Simulation summary

Y$_{3}$CuGeS$_{7}$ (P6$_{3}$), Y$_\text{Ge}$ defect, in the growth limit that most favours this defect; r2SCAN with HSE06 band edges (remark: further charges may be stable); formation energy (charge +1, Fermi level at VBM): 3.67 eV; formation energy (charge 0, Fermi level at VBM): 2.94 eV; formation energy (charge -1, Fermi level at VBM): 3.33 eV
RbGaCr2O8 (C2/m), Si on Ga's site, in equilibrium with the phases into which the crystal would decompose; r2SCAN with HSE06 band edges (remark: further charges may be stable); formation energy (charge +1, Fermi level at VBM): -1.11 eV; formation energy (charge 0, Fermi level at VBM): 1.41 eV
norsethite barium magnesium carbonate (R$\bar{3}$c), F$_\text{O}$ defect, in the growth limit that most favours this defect; r2SCAN with HSE06 band edges; formation energy (charge +1, Fermi level at VBM): -0.98 eV; formation energy (charge 0, Fermi level at VBM): 2.28 eV; formation energy (charge -1, Fermi level at VBM): 5.74 eV
alpha-aluminium phosphate, V$_\text{O}$ defect, 6c position, (x, y, z) = (0.12, 0.71, 0.27), growth chemical potentials minimizing the defect's E$_{form}$; r2SCAN with HSE06 band edges (remark: further charges may be stable); formation energy (charge +1, Fermi level at VBM): -0.15 eV; formation energy (charge 0, Fermi level at VBM): 1.54 eV
Li$_{4}$UO$_{5}$ (I4/m), F$_\text{O}$ defect, Wyck. 8h, x/a = 0.09, y/b = 0.71, z/c = 0, allowed chemical potentials that minimize the defect's E$_{f}$; r2SCAN with HSE06 band edges; formation energy (charge +1, Fermi level at VBM): -2.05 eV; formation energy (charge 0, Fermi level at VBM): 0.49 eV
chalcopyrite BeSiP$_{2}$, As$_\text{Si}$ defect, in the growth limit that most favours this defect; r2SCAN with HSE06 band edges; formation energy (charge +1, Fermi level at VBM): -0.05 eV; formation energy (charge 0, Fermi level at VBM): 1.45 eV; formation energy (charge -1, Fermi level at VBM): 3.41 eV
ordered CuGaSe$_{1.5}$S$_{0.5}$ (C2), F$_\text{Se}$ defect, 2a (0, 0.74, 0), allowed μ$_{i}$ giving the lowest defect ΔH$_{f}$; r2SCAN with HSE06 band edges; formation energy (charge +1, Fermi level at VBM): 0.79 eV; formation energy (charge -1, Fermi level at VBM): 2.99 eV
ZrP$_{2}$S$_{6}$ (P4$_{2}$/m), V$_\text{S}$ defect, Wyckoff position 4j (0.18, 0.84, 0), chemical potential limit giving the lowest defect formation energy; r2SCAN with HSE06 band edges (remark: From another starting structure this defect rearranged the whole cell, so a lower form exists, its energies are upper limits, and its levels may be wrong); formation energy (charge +2, Fermi level at VBM): 0.30 eV; formation energy (charge +1, Fermi level at VBM): 0.28 eV; formation energy (charge 0, Fermi level at VBM): 0.68 eV; formation energy (charge -1, Fermi level at VBM): 3.46 eV; formation energy (charge -2, Fermi level at VBM): 6.04 eV
gallium arsenide (GaAs), B$_\text{Ga}$ defect, in the growth limit that most favours this defect; r2SCAN with HSE06 band edges; formation energy (charge 0, Fermi level at VBM): 1.05 eV; formation energy (charge -1, Fermi level at VBM): 3.06 eV
MgGeTeO$_{6}$ (P$\bar{3}$1c), H$_\text{i}$ defect, in equilibrium with the competing phases the host would decompose into; r2SCAN with HSE06 band edges (remark: further charges may be stable); formation energy (charge +1, Fermi level at VBM): -2.24 eV; formation energy (charge -1, Fermi level at VBM): 6.27 eV
Sr$_{3}$Al$_{2}$P$_{4}$ (C2/c), Si$_\text{Al}$ defect, in the growth limit that most favours this defect; r2SCAN with HSE06 band edges (remark: further charges may be stable); formation energy (charge +1, Fermi level at VBM): -0.50 eV; formation energy (charge -1, Fermi level at VBM): 3.22 eV
zircon-type ScVO4 (I41/amd), V on Sc's site, in the growth that favours it most; r2SCAN with HSE06 band edges (remark: further charges may be stable); formation energy (charge +2, Fermi level at VBM): -2.85 eV; formation energy (charge +1, Fermi level at VBM): -1.31 eV; formation energy (charge 0, Fermi level at VBM): 0.94 eV
rhombohedral antimony triiodide (R$\bar{3}$), H$_\text{i}$ defect, in the growth limit that most favours this defect; r2SCAN+rVV10 with HSE06 band edges; formation energy (charge +1, Fermi level at VBM): 0.48 eV; formation energy (charge 0, Fermi level at VBM): 2.32 eV; formation energy (charge -1, Fermi level at VBM): 3.10 eV
Al$_{2}$MoO$_{6}$ (P4$_{2}$/mnm), Si$_\text{Al}$ defect, in the growth limit that most favours this defect; r2SCAN with HSE06 band edges (remark: further charges may be stable); formation energy (charge +1, Fermi level at VBM): -1.38 eV
tetragonal PTO (P4mm), Mo$_\text{i}$ defect, in the growth limit that most favours this defect; r2SCAN with HSE06 band edges (remark: further charges may be stable); formation energy (charge +6, Fermi level at VBM): -4.43 eV; formation energy (charge +5, Fermi level at VBM): -3.64 eV; formation energy (charge +4, Fermi level at VBM): -2.75 eV
corundum-type Mg$_{4}$Nb$_{2}$O$_{9}$, F$_\text{O}$ defect, 6f site at (0.29, 0, 0.25), at the chemical potential limit giving the lowest defect formation energy; r2SCAN with HSE06 band edges (remark: further charges may be stable); formation energy (charge +1, Fermi level at VBM): -3.25 eV; formation energy (charge 0, Fermi level at VBM): 1.02 eV; formation energy (charge -1, Fermi level at VBM): 6.02 eV